Formula  Space group  System  Method  Remark  Result
strontium iridium arsenide SrIr₂As₂  P3₂21, No. 154  -  r²SCAN  -  formation energy from the elements -0.7 eV atom⁻¹
SiP2N4S  P-3  -  r²SCAN+rVV10  -  magnetic moment 0.0 μ_B/atom
CrSnIrO6  P42nm  -  r²SCAN+U  -  valence-band effective DOS at 300 K 3e+20 per cm³; energy separation to the next valence band of the same spin 0.00 eV; energy distance to the opposite-spin VBM 0.03 eV
titanium vanadium carbide TiV₂C₂  R3̄m, No. 166  -  r²SCAN  -  a-axis lattice constant 2.957 angstrom; cell parameter along the c axis 20.93 angstrom; mass density 5.461 g/cc; mean distance to the closest neighbouring atom 2.036 angstrom; minimum atomic pair distance r_min 2.005 angstrom
Cu₃CrTe₂S₂  Cmm2, No. 35  -  r²SCAN  -  average Bader charge of Cu 0.38 e; average Bader charge of Cr 1.07 e; average Bader charge of Te -0.32 e; average Bader charge of S -0.79 e
diamond cubic Si  -  substitutional gallium dopant  HSE  shallow levels aren't counted  only stable charge state -1 e
CdClF  R3̄m, No. 166  -  r²SCAN+rVV10  -  me* in the ab plane 0.41 mₑ; me* along c 0.43 mₑ
Sc(BH₄)₃  Fm3̄c, No. 226  -  r²SCAN  -  m*_DOS (electrons) 6.3 mₑ; electron effective density of states (Nc) at 300 K 4e+20 per cm³; energy difference between the first and second conduction bands 0.00 eV; hole mass 1.4 mₑ; effective hole mass for density of states calculations 2.9 mₑ; valence-band effective DOS at 300 K 1.3e+20 per cm³
Rb₂GeS₃  C2/m, No. 12  sulfur-site vacancy, Wyckoff position 4i (0.39, 0, 0.59)  HSE  further charges may be stable  ε(+/2+) − Ev 0.54 eV; Ec − ε(+/2+) 2.85 eV; ε(0/+) − Ev 1.05 eV; donor ionization energy (0/+) 2.34 eV
Ag2PSe3  P212121  -  r²SCAN  -  calculated VBM–CBM gap 1.4 eV
TaNb₂Te₂Se₄  P3m1, No. 156  -  r²SCAN+rVV10  -  normalized first moment of the occupied Te 5p projected density of states about EF -2.82 eV; 4p orbital population per Se atom (occupied states) 4.3; normalized first moment of the occupied Se 4p projected density of states about EF -3.05 eV
NiMn5Br12  C2/m  -  r²SCAN+U+rVV10 shifted to the HSE06 gap  -  direct optical absorption onset E_onset at 1 μm⁻¹ 3.44 eV; calculated optical absorption onset relative to Eg 0.20 eV; direct optical absorption onset E_onset at 10 μm⁻¹ 5.32 eV; α_dir(589 nm) 0.00 per μm; ideal solar cell efficiency η (thickness L = 0.5 μm, direct absorption) 1.4 %
lanthanum nickel oxide La₄Ni₃O₈  I4/mmm, No. 139  migration of the lanthanum interstitial, ion charge: 3, path: the easiest  r²SCAN+U on a learned potential's paths  -  barrier height for migration 4.12 eV
gittinsite (CaZrSi₂O₇)  -  -  r²SCAN  -  C44 77.9 GPa; C55 94.3 GPa; C66 57.3 GPa; C15 -16.5 GPa; C25 41.6 GPa; C35 21.4 GPa
lanthanum magnesium molybdenum oxide La₂MgMoO₆  P1̄, No. 2  -  r²SCAN+U  -  C44 80.8 GPa; C55 69.2 GPa; C66 50.6 GPa; C14 19.4 GPa; C15 -3.1 GPa; C16 -8.1 GPa
Zn3CdO2S2  C2  +3% biaxial strain in the (001) plane  GGA-PBEsol  -  lowest Γ-point phonon frequency excluding acoustic modes (imaginary reported as negative) 77.72 cm^-1